DFT results

Formula; Space group; Method; Result
orthorhombic Sn2Mg5Si2; Cmce; r2SCAN meta-GGA; "plasma frequency 4.42 eV; rms Fermi velocity 9.62 ×10⁵ m/s; resistivity times mean free path 26.0 ×10⁻¹⁶ Ω m²; lowest plasma frequency 0.88 eV; highest plasma frequency 5.62 eV; resistivity times mean free path along best axis 16.8 ×10⁻¹⁶ Ω m²"
tetragonal zinc germanium arsenide; P-4m2; r2SCAN meta-GGA; "plasma frequency 0.61 eV; rms Fermi velocity 3.63 ×10⁵ m/s; resistivity times mean free path 535 ×10⁻¹⁶ Ω m²; lowest plasma frequency 0.57 eV; highest plasma frequency 0.63 eV; resistivity times mean free path along best axis 529 ×10⁻¹⁶ Ω m²"
MnFe4SiB2; I4/mcm; r2SCAN meta-GGA; "plasma frequency 3.51 eV; rms Fermi velocity 3.09 ×10⁵ m/s; resistivity times mean free path 13.7 ×10⁻¹⁶ Ω m²; lowest plasma frequency 3.38 eV; highest plasma frequency 3.58 eV; resistivity times mean free path along best axis 13.5 ×10⁻¹⁶ Ω m²"
tetragonal Ir2HfYb; P4/mmm; r2SCAN meta-GGA; "plasma frequency 4.07 eV; rms Fermi velocity 3.05 ×10⁵ m/s; resistivity times mean free path 16.1 ×10⁻¹⁶ Ω m²; lowest plasma frequency 3.58 eV; highest plasma frequency 4.91 eV; resistivity times mean free path along best axis 11.5 ×10⁻¹⁶ Ω m²"
Mo3Ni; Cmmm; r2SCAN meta-GGA; "plasma frequency 6.54 eV; rms Fermi velocity 5.19 ×10⁵ m/s; resistivity times mean free path 6.74 ×10⁻¹⁶ Ω m²; lowest plasma frequency 5.73 eV; highest plasma frequency 7.02 eV; resistivity times mean free path along best axis 5.92 ×10⁻¹⁶ Ω m²"
monoclinic PdCaSr3; C2/m; r2SCAN meta-GGA; "plasma frequency 2.17 eV; rms Fermi velocity 3.37 ×10⁵ m/s; resistivity times mean free path 38.5 ×10⁻¹⁶ Ω m²; lowest plasma frequency 1.82 eV; highest plasma frequency 2.37 eV; resistivity times mean free path along best axis 32.8 ×10⁻¹⁶ Ω m²"
monoclinic Ag2Pd8Sc; C2/m; r2SCAN meta-GGA; "plasma frequency 3.77 eV; rms Fermi velocity 3.62 ×10⁵ m/s; resistivity times mean free path 15.5 ×10⁻¹⁶ Ω m²; lowest plasma frequency 3.26 eV; highest plasma frequency 4.04 eV; resistivity times mean free path along best axis 13.0 ×10⁻¹⁶ Ω m²"
monoclinic MnAg3Br2F6; C2/m; r2SCAN+U; "plasma frequency 1.37 eV; rms Fermi velocity 1.59 ×10⁵ m/s; resistivity times mean free path 45.3 ×10⁻¹⁶ Ω m²; lowest plasma frequency 0.88 eV; highest plasma frequency 1.66 eV; resistivity times mean free path along best axis 32.3 ×10⁻¹⁶ Ω m²"
tetragonal Ag2KCs2F7; I4/mmm; r2SCAN meta-GGA; "plasma frequency 2.27 eV; rms Fermi velocity 4.14 ×10⁵ m/s; resistivity times mean free path 40.2 ×10⁻¹⁶ Ω m²; lowest plasma frequency 0.05 eV; highest plasma frequency 2.78 eV; resistivity times mean free path along best axis 26.8 ×10⁻¹⁶ Ω m²"
cubic Be13Ho; Fm-3c; r2SCAN meta-GGA; "plasma frequency 4.24 eV; rms Fermi velocity 6.08 ×10⁵ m/s; resistivity times mean free path 17.7 ×10⁻¹⁶ Ω m²"
monoclinic Ag3MgBa3; C2/m; r2SCAN meta-GGA; "plasma frequency 2.40 eV; rms Fermi velocity 3.42 ×10⁵ m/s; resistivity times mean free path 31.5 ×10⁻¹⁶ Ω m²; lowest plasma frequency 2.13 eV; highest plasma frequency 2.65 eV; resistivity times mean free path along best axis 27.0 ×10⁻¹⁶ Ω m²"
orthorhombic Ag14CuMg; Amm2; r2SCAN meta-GGA; "plasma frequency 7.47 eV; rms Fermi velocity 11.8 ×10⁵ m/s; resistivity times mean free path 11.1 ×10⁻¹⁶ Ω m²; lowest plasma frequency 6.74 eV; highest plasma frequency 7.90 eV; resistivity times mean free path along best axis 10.0 ×10⁻¹⁶ Ω m²"
hexagonal Ru3Mo; P63/mmc; r2SCAN meta-GGA; "plasma frequency 5.66 eV; rms Fermi velocity 4.14 ×10⁵ m/s; resistivity times mean free path 6.94 ×10⁻¹⁶ Ω m²; lowest plasma frequency 4.99 eV; highest plasma frequency 6.81 eV; resistivity times mean free path along best axis 4.69 ×10⁻¹⁶ Ω m²"
monoclinic Ga3Cu7La2; P2/m; r2SCAN meta-GGA; "plasma frequency 4.58 eV; rms Fermi velocity 5.58 ×10⁵ m/s; resistivity times mean free path 13.8 ×10⁻¹⁶ Ω m²; lowest plasma frequency 4.12 eV; highest plasma frequency 4.80 eV; resistivity times mean free path along best axis 12.7 ×10⁻¹⁶ Ω m²"
ScZnAl2; Ama2; r2SCAN meta-GGA; "plasma frequency 4.58 eV; rms Fermi velocity 6.15 ×10⁵ m/s; resistivity times mean free path 16.0 ×10⁻¹⁶ Ω m²; lowest plasma frequency 4.44 eV; highest plasma frequency 4.65 eV; resistivity times mean free path along best axis 14.6 ×10⁻¹⁶ Ω m²"
tetragonal Ag2YBa; P4/mmm; r2SCAN meta-GGA; "plasma frequency 4.25 eV; rms Fermi velocity 4.52 ×10⁵ m/s; resistivity times mean free path 13.2 ×10⁻¹⁶ Ω m²; lowest plasma frequency 4.24 eV; highest plasma frequency 4.27 eV; resistivity times mean free path along best axis 13.2 ×10⁻¹⁶ Ω m²"
tetragonal CuRh4Ti5; P4/mmm; r2SCAN meta-GGA; "plasma frequency 4.24 eV; rms Fermi velocity 3.17 ×10⁵ m/s; resistivity times mean free path 9.22 ×10⁻¹⁶ Ω m²; lowest plasma frequency 1.97 eV; highest plasma frequency 5.00 eV; resistivity times mean free path along best axis 6.67 ×10⁻¹⁶ Ω m²"
monoclinic NbHf2Se6; C2/m; r2SCAN+rVV10; "plasma frequency 2.12 eV; rms Fermi velocity 3.42 ×10⁵ m/s; resistivity times mean free path 41.9 ×10⁻¹⁶ Ω m²; lowest plasma frequency 0.68 eV; highest plasma frequency 3.15 eV; resistivity times mean free path along best axis 22.4 ×10⁻¹⁶ Ω m²"
orthorhombic Au3AgSr4; Pmm2; r2SCAN meta-GGA; "plasma frequency 4.06 eV; rms Fermi velocity 5.47 ×10⁵ m/s; resistivity times mean free path 18.4 ×10⁻¹⁶ Ω m²; lowest plasma frequency 3.35 eV; highest plasma frequency 4.78 eV; resistivity times mean free path along best axis 14.0 ×10⁻¹⁶ Ω m²"
cubic Mn4Zn3YO12; Im-3; r2SCAN+U; "plasma frequency 2.26 eV; rms Fermi velocity 4.27 ×10⁵ m/s; resistivity times mean free path 42.1 ×10⁻¹⁶ Ω m²; spin polarisation of current 100 %"
cubic Zn4MoV; F-43m; r2SCAN meta-GGA; "plasma frequency 2.94 eV; rms Fermi velocity 3.50 ×10⁵ m/s; resistivity times mean free path 22.1 ×10⁻¹⁶ Ω m²; spin polarisation of current 5 %"
tetragonal Pt8Sc; I4/mmm; r2SCAN meta-GGA; "plasma frequency 5.96 eV; rms Fermi velocity 4.43 ×10⁵ m/s; resistivity times mean free path 7.19 ×10⁻¹⁶ Ω m²; lowest plasma frequency 5.84 eV; highest plasma frequency 6.21 eV; resistivity times mean free path along best axis 6.66 ×10⁻¹⁶ Ω m²"
YPdSn2; P4/nmm; r2SCAN meta-GGA; "plasma frequency 5.23 eV; rms Fermi velocity 7.27 ×10⁵ m/s; resistivity times mean free path 13.8 ×10⁻¹⁶ Ω m²; lowest plasma frequency 4.12 eV; highest plasma frequency 5.70 eV; resistivity times mean free path along best axis 11.8 ×10⁻¹⁶ Ω m²"
Zr4AuC2S; P-6m2; r2SCAN meta-GGA; "plasma frequency 3.19 eV; rms Fermi velocity 3.71 ×10⁵ m/s; resistivity times mean free path 21.3 ×10⁻¹⁶ Ω m²; lowest plasma frequency 2.14 eV; highest plasma frequency 3.60 eV; resistivity times mean free path along best axis 17.8 ×10⁻¹⁶ Ω m²"
orthorhombic PdNdGe2; Cmcm; r2SCAN meta-GGA; "plasma frequency 4.54 eV; rms Fermi velocity 6.99 ×10⁵ m/s; resistivity times mean free path 17.5 ×10⁻¹⁶ Ω m²; lowest plasma frequency 3.32 eV; highest plasma frequency 5.14 eV; resistivity times mean free path along best axis 14.2 ×10⁻¹⁶ Ω m²"
trigonal Ga6MgLa2; P-3m1; r2SCAN meta-GGA; "plasma frequency 3.34 eV; rms Fermi velocity 5.54 ×10⁵ m/s; resistivity times mean free path 28.4 ×10⁻¹⁶ Ω m²; lowest plasma frequency 3.01 eV; highest plasma frequency 3.49 eV; resistivity times mean free path along best axis 25.5 ×10⁻¹⁶ Ω m²"
tetragonal Pd7LaP2; I4/mmm; r2SCAN meta-GGA; "plasma frequency 3.75 eV; rms Fermi velocity 4.43 ×10⁵ m/s; resistivity times mean free path 17.2 ×10⁻¹⁶ Ω m²; lowest plasma frequency 3.08 eV; highest plasma frequency 4.04 eV; resistivity times mean free path along best axis 14.2 ×10⁻¹⁶ Ω m²"
monoclinic Zn2Pt4La3; C2/m; r2SCAN meta-GGA; "plasma frequency 3.48 eV; rms Fermi velocity 4.22 ×10⁵ m/s; resistivity times mean free path 18.7 ×10⁻¹⁶ Ω m²; lowest plasma frequency 2.81 eV; highest plasma frequency 3.98 eV; resistivity times mean free path along best axis 14.8 ×10⁻¹⁶ Ω m²"
rhombohedral RuV3Ta2; R-3m; r2SCAN meta-GGA; "plasma frequency 3.98 eV; rms Fermi velocity 3.61 ×10⁵ m/s; resistivity times mean free path 12.0 ×10⁻¹⁶ Ω m²; lowest plasma frequency 3.79 eV; highest plasma frequency 4.33 eV; resistivity times mean free path along best axis 10.4 ×10⁻¹⁶ Ω m²"
orthorhombic Mo3Zr2Si4; Pnma; r2SCAN meta-GGA; "plasma frequency 2.39 eV; rms Fermi velocity 2.61 ×10⁵ m/s; resistivity times mean free path 24.2 ×10⁻¹⁶ Ω m²; lowest plasma frequency 1.77 eV; highest plasma frequency 2.89 eV; resistivity times mean free path along best axis 16.2 ×10⁻¹⁶ Ω m²"
tetragonal half-doped LSMO; I-42m; r2SCAN+U; "plasma frequency 3.22 eV; rms Fermi velocity 6.28 ×10⁵ m/s; resistivity times mean free path 31.6 ×10⁻¹⁶ Ω m²; lowest plasma frequency 2.99 eV; highest plasma frequency 3.64 eV; resistivity times mean free path along best axis 28.8 ×10⁻¹⁶ Ω m²"
tetragonal Rh4NiCo3; I4/mmm; r2SCAN meta-GGA; "plasma frequency 6.65 eV; rms Fermi velocity 5.04 ×10⁵ m/s; resistivity times mean free path 6.69 ×10⁻¹⁶ Ω m²; lowest plasma frequency 6.28 eV; highest plasma frequency 6.84 eV; resistivity times mean free path along best axis 6.12 ×10⁻¹⁶ Ω m²"